Calculated properties

Compound & Symmetry & Functional & Result \\
\hline
ZrMgLiF$_6$ & #149 & DFT-r2SCAN & volume of the conventional unit cell 103.2 Å³; number of atoms in the cell 9 \\
AlTa$_2$C MAX phase & #194 & HSEsol & volume of the conventional unit cell (Z = 2) 112.2 Å³ \\